DFT results

Calculations on orthorhombic CaSrB$_{2}$O$_{5}$ (Pbca) with r²SCAN with spin–orbit coupling yield an energy separation of the spin-split valence bands of 0.00 meV, a VB spin-splitting coefficient α of 0.00 eV Å, a spin splitting of the conduction band of 0.00 meV and a spin-splitting parameter α of the conduction band of 0.00 eV Å.